Simulation summary

We ran AMSET without the carriers' screening of phonons (r2SCAN's bands fitted to HSE06's, with spin-orbit coupling) on stannite ZnCu2SiTe4 [#121] and found that its AMSET thermopower at n = 10¹⁹ cm⁻³ and T = 600 K is -279 μV/K, its intrinsic electron–polar-phonon scattering rate at 600 K is 24.4 per ps and its fraction of electron scattering due to polar phonons in the pure crystal at 600 K is 80 %.